Calculated properties

DFT-r2SCAN gives Pt3InB (R-3m) a plasma frequency of 5.34 eV, a rms Fermi velocity of 8.61 ×10⁵ m/s, a resistivity times mean free path of 15.7 ×10⁻¹⁶ Ω m², a lowest plasma frequency of 4.34 eV, a highest plasma frequency of 6.92 eV and a resistivity times mean free path along best axis of 9.55 ×10⁻¹⁶ Ω m².
DFT-r2SCAN predicts that LaPdCuSn2 (P2_1/m) has a plasma frequency of 4.85 eV, a rms Fermi velocity of 6.67 ×10⁵ m/s, a resistivity times mean free path of 14.8 ×10⁻¹⁶ Ω m², a lowest plasma frequency of 3.86 eV, a highest plasma frequency of 5.32 eV and a resistivity times mean free path along best axis of 12.3 ×10⁻¹⁶ Ω m².
DFT-r2SCAN predicts that La2Ni3Sb4 (P-4m2) has a plasma frequency of 3.47 eV, a rms Fermi velocity of 4.94 ×10⁵ m/s, a resistivity times mean free path of 21.5 ×10⁻¹⁶ Ω m², a lowest plasma frequency of 3.04 eV, a highest plasma frequency of 3.66 eV and a resistivity times mean free path along best axis of 19.3 ×10⁻¹⁶ Ω m².
DFT-r2SCAN predicts that LaMg4Ni (Pmma) has a plasma frequency of 3.32 eV, a rms Fermi velocity of 3.77 ×10⁵ m/s, a resistivity times mean free path of 18.3 ×10⁻¹⁶ Ω m², a lowest plasma frequency of 2.70 eV, a highest plasma frequency of 3.82 eV and a resistivity times mean free path along best axis of 14.3 ×10⁻¹⁶ Ω m².
DFT-r2SCAN gives CaZnSn (Pnma) a plasma frequency of 2.41 eV, a rms Fermi velocity of 5.55 ×10⁵ m/s, a resistivity times mean free path of 50.2 ×10⁻¹⁶ Ω m², a lowest plasma frequency of 2.04 eV, a highest plasma frequency of 2.73 eV and a resistivity times mean free path along best axis of 41.2 ×10⁻¹⁶ Ω m².
DFT-r2SCAN predicts that Sr2InHfO6 (P2_1/c) has a plasma frequency of 1.24 eV, a rms Fermi velocity of 1.11 ×10⁵ m/s, a resistivity times mean free path of 39.3 ×10⁻¹⁶ Ω m², a lowest plasma frequency of 1.20 eV, a highest plasma frequency of 1.29 eV and a resistivity times mean free path along best axis of 38.1 ×10⁻¹⁶ Ω m².
DFT-r2SCAN gives Mg2RhGe2 (P4/mbm) a plasma frequency of 3.68 eV, a rms Fermi velocity of 6.85 ×10⁵ m/s, a resistivity times mean free path of 25.8 ×10⁻¹⁶ Ω m², a lowest plasma frequency of 3.00 eV, a highest plasma frequency of 4.75 eV and a resistivity times mean free path along best axis of 16.1 ×10⁻¹⁶ Ω m².
DFT-r2SCAN predicts that AgAuSe (C2/m) has a plasma frequency of 1.26 eV, a rms Fermi velocity of 4.71 ×10⁵ m/s, a resistivity times mean free path of 158 ×10⁻¹⁶ Ω m², a lowest plasma frequency of 1.07 eV, a highest plasma frequency of 1.41 eV and a resistivity times mean free path along best axis of 122 ×10⁻¹⁶ Ω m².